Computed values

orthorhombic ScMg2Au (space group #63) | DFT-r2SCAN | unscreened plasma frequency: 3.93 eV | root mean square (RMS) electron velocity on the Fermi surface: 4.40 ×10⁵ m/s | ρ_0 × λ: 15.0 ×10⁻¹⁶ Ω m² | lowest free-carrier plasma energy: 3.81 eV | largest intraband plasma frequency: 4.00 eV | resistivity × MFP along the best axis: 14.6 ×10⁻¹⁶ Ω m²
orthorhombic Y5Al2Se2 (space group #64) | DFT-r2SCAN | unscreened plasma frequency: 1.75 eV | root mean square (RMS) electron velocity on the Fermi surface: 2.14 ×10⁵ m/s | ρ_0 × λ: 37.3 ×10⁻¹⁶ Ω m² | lowest free-carrier plasma energy: 1.52 eV | largest intraband plasma frequency: 1.93 eV | resistivity × MFP along the best axis: 30.2 ×10⁻¹⁶ Ω m²
ikunolite (Bi4S3) (space group R-3m) | r2SCAN+rVV10 | unscreened plasma frequency: 1.61 eV | root mean square (RMS) electron velocity on the Fermi surface: 4.85 ×10⁵ m/s | ρ_0 × λ: 97.5 ×10⁻¹⁶ Ω m² | lowest free-carrier plasma energy: 0.88 eV | largest intraband plasma frequency: 1.87 eV | resistivity × MFP along the best axis: 72.7 ×10⁻¹⁶ Ω m²
tetragonal Sc2Ru5SiB2 (space group #127) | DFT-r2SCAN | unscreened plasma frequency: 3.73 eV | root mean square (RMS) electron velocity on the Fermi surface: 2.92 ×10⁵ m/s | ρ_0 × λ: 12.0 ×10⁻¹⁶ Ω m² | lowest free-carrier plasma energy: 2.74 eV | largest intraband plasma frequency: 5.18 eV | resistivity × MFP along the best axis: 7.15 ×10⁻¹⁶ Ω m²
orthorhombic Au8In2Sn (space group #71) | DFT-r2SCAN | unscreened plasma frequency: 5.59 eV | root mean square (RMS) electron velocity on the Fermi surface: 9.12 ×10⁵ m/s | ρ_0 × λ: 15.1 ×10⁻¹⁶ Ω m² | lowest free-carrier plasma energy: 5.08 eV | largest intraband plasma frequency: 6.49 eV | resistivity × MFP along the best axis: 11.5 ×10⁻¹⁶ Ω m²
AgAuBr3 (space group P-1) | r2SCAN+rVV10 | unscreened plasma frequency: 1.00 eV | root mean square (RMS) electron velocity on the Fermi surface: 2.19 ×10⁵ m/s | ρ_0 × λ: 119 ×10⁻¹⁶ Ω m² | lowest free-carrier plasma energy: 0.30 eV | largest intraband plasma frequency: 1.45 eV | resistivity × MFP along the best axis: 61.9 ×10⁻¹⁶ Ω m²
orthorhombic Hf4BC2 (space group #63) | DFT-r2SCAN | unscreened plasma frequency: 2.99 eV | root mean square (RMS) electron velocity on the Fermi surface: 3.36 ×10⁵ m/s | ρ_0 × λ: 19.5 ×10⁻¹⁶ Ω m² | lowest free-carrier plasma energy: 2.32 eV | largest intraband plasma frequency: 3.65 eV | resistivity × MFP along the best axis: 13.5 ×10⁻¹⁶ Ω m²
tetragonal Y2Pt3InGa4 (space group #115) | DFT-r2SCAN | unscreened plasma frequency: 4.95 eV | root mean square (RMS) electron velocity on the Fermi surface: 6.27 ×10⁵ m/s | ρ_0 × λ: 13.4 ×10⁻¹⁶ Ω m² | lowest free-carrier plasma energy: 3.00 eV | largest intraband plasma frequency: 5.68 eV | resistivity × MFP along the best axis: 10.2 ×10⁻¹⁶ Ω m²
orthorhombic Cu14AuAs (space group #38) | DFT-r2SCAN | unscreened plasma frequency: 5.26 eV | root mean square (RMS) electron velocity on the Fermi surface: 6.48 ×10⁵ m/s | ρ_0 × λ: 12.3 ×10⁻¹⁶ Ω m² | lowest free-carrier plasma energy: 4.99 eV | largest intraband plasma frequency: 5.61 eV | resistivity × MFP along the best axis: 10.8 ×10⁻¹⁶ Ω m²
orthorhombic Ti5Cr (space group #65) | DFT-r2SCAN | unscreened plasma frequency: 2.96 eV | root mean square (RMS) electron velocity on the Fermi surface: 2.68 ×10⁵ m/s | ρ_0 × λ: 16.2 ×10⁻¹⁶ Ω m² | lowest free-carrier plasma energy: 2.78 eV | largest intraband plasma frequency: 3.28 eV | resistivity × MFP along the best axis: 13.4 ×10⁻¹⁶ Ω m²
orthorhombic Ba2GaGe (space group #38) | DFT-r2SCAN | unscreened plasma frequency: 1.88 eV | root mean square (RMS) electron velocity on the Fermi surface: 3.46 ×10⁵ m/s | ρ_0 × λ: 52.3 ×10⁻¹⁶ Ω m² | lowest free-carrier plasma energy: 0.82 eV | largest intraband plasma frequency: 2.25 eV | resistivity × MFP along the best axis: 38.0 ×10⁻¹⁶ Ω m²
monoclinic Ti6C2O2N (space group #12) | DFT-r2SCAN | unscreened plasma frequency: 3.53 eV | root mean square (RMS) electron velocity on the Fermi surface: 3.26 ×10⁵ m/s | ρ_0 × λ: 14.3 ×10⁻¹⁶ Ω m² | lowest free-carrier plasma energy: 2.57 eV | largest intraband plasma frequency: 3.93 eV | resistivity × MFP along the best axis: 11.6 ×10⁻¹⁶ Ω m²
SrRh6SiAs3 (space group P-6m2) | DFT-r2SCAN | unscreened plasma frequency: 3.39 eV | root mean square (RMS) electron velocity on the Fermi surface: 3.84 ×10⁵ m/s | ρ_0 × λ: 17.5 ×10⁻¹⁶ Ω m² | lowest free-carrier plasma energy: 3.19 eV | largest intraband plasma frequency: 3.48 eV | resistivity × MFP along the best axis: 16.6 ×10⁻¹⁶ Ω m²
Ba2Au3Bi (space group Fmmm) | DFT-r2SCAN | unscreened plasma frequency: 2.65 eV | root mean square (RMS) electron velocity on the Fermi surface: 5.01 ×10⁵ m/s | ρ_0 × λ: 43.7 ×10⁻¹⁶ Ω m² | lowest free-carrier plasma energy: 0.90 eV | largest intraband plasma frequency: 3.22 eV | resistivity × MFP along the best axis: 29.0 ×10⁻¹⁶ Ω m²
rhombohedral La4P2Te (space group #166) | r2SCAN+rVV10 | unscreened plasma frequency: 2.73 eV | root mean square (RMS) electron velocity on the Fermi surface: 4.50 ×10⁵ m/s | ρ_0 × λ: 30.3 ×10⁻¹⁶ Ω m² | lowest free-carrier plasma energy: 1.81 eV | largest intraband plasma frequency: 3.09 eV | resistivity × MFP along the best axis: 23.8 ×10⁻¹⁶ Ω m²
orthorhombic Mg3Ga9Al2 (space group #71) | DFT-r2SCAN | unscreened plasma frequency: 6.72 eV | root mean square (RMS) electron velocity on the Fermi surface: 10.0 ×10⁵ m/s | ρ_0 × λ: 11.7 ×10⁻¹⁶ Ω m² | lowest free-carrier plasma energy: 5.61 eV | largest intraband plasma frequency: 7.44 eV | resistivity × MFP along the best axis: 9.87 ×10⁻¹⁶ Ω m²
ScAu5 (space group P-62m) | DFT-r2SCAN | unscreened plasma frequency: 5.51 eV | root mean square (RMS) electron velocity on the Fermi surface: 5.95 ×10⁵ m/s | ρ_0 × λ: 12.2 ×10⁻¹⁶ Ω m² | lowest free-carrier plasma energy: 4.80 eV | largest intraband plasma frequency: 6.72 eV | resistivity × MFP along the best axis: 9.42 ×10⁻¹⁶ Ω m²
hexagonal ZrRuSi (space group #189) | DFT-r2SCAN | unscreened plasma frequency: 4.06 eV | root mean square (RMS) electron velocity on the Fermi surface: 4.92 ×10⁵ m/s | ρ_0 × λ: 15.4 ×10⁻¹⁶ Ω m² | lowest free-carrier plasma energy: 2.12 eV | largest intraband plasma frequency: 6.36 eV | resistivity × MFP along the best axis: 6.75 ×10⁻¹⁶ Ω m²
cubic Pr3Tl (space group #221) | DFT-r2SCAN | unscreened plasma frequency: 3.12 eV | root mean square (RMS) electron velocity on the Fermi surface: 3.43 ×10⁵ m/s | ρ_0 × λ: 18.9 ×10⁻¹⁶ Ω m² | spin polarization P of the electric current: 4 %
trigonal Mg4ZnIn7 (space group #164) | DFT-r2SCAN | unscreened plasma frequency: 7.16 eV | root mean square (RMS) electron velocity on the Fermi surface: 11.5 ×10⁵ m/s | ρ_0 × λ: 11.9 ×10⁻¹⁶ Ω m² | lowest free-carrier plasma energy: 5.06 eV | largest intraband plasma frequency: 8.01 eV | resistivity × MFP along the best axis: 9.92 ×10⁻¹⁶ Ω m²
ZnTi3N2 (space group P63/mmc) | DFT-r2SCAN | unscreened plasma frequency: 2.63 eV | root mean square (RMS) electron velocity on the Fermi surface: 2.93 ×10⁵ m/s | ρ_0 × λ: 22.7 ×10⁻¹⁶ Ω m² | lowest free-carrier plasma energy: 2.61 eV | largest intraband plasma frequency: 2.66 eV | resistivity × MFP along the best axis: 21.4 ×10⁻¹⁶ Ω m²
MgIr (space group C2/m) | DFT-r2SCAN | unscreened plasma frequency: 4.04 eV | root mean square (RMS) electron velocity on the Fermi surface: 5.83 ×10⁵ m/s | ρ_0 × λ: 19.1 ×10⁻¹⁶ Ω m² | lowest free-carrier plasma energy: 3.20 eV | largest intraband plasma frequency: 5.01 eV | resistivity × MFP along the best axis: 13.8 ×10⁻¹⁶ Ω m²
trigonal Ta3Mn8Zn (space group #156) | DFT-r2SCAN | unscreened plasma frequency: 1.46 eV | root mean square (RMS) electron velocity on the Fermi surface: 1.31 ×10⁵ m/s | ρ_0 × λ: 34.0 ×10⁻¹⁶ Ω m² | lowest free-carrier plasma energy: 0.99 eV | largest intraband plasma frequency: 2.10 eV | resistivity × MFP along the best axis: 18.1 ×10⁻¹⁶ Ω m²
orthorhombic La2RhPt7Ge (space group #38) | DFT-r2SCAN | unscreened plasma frequency: 3.38 eV | root mean square (RMS) electron velocity on the Fermi surface: 4.34 ×10⁵ m/s | ρ_0 × λ: 19.9 ×10⁻¹⁶ Ω m² | lowest free-carrier plasma energy: 2.55 eV | largest intraband plasma frequency: 4.12 eV | resistivity × MFP along the best axis: 13.5 ×10⁻¹⁶ Ω m²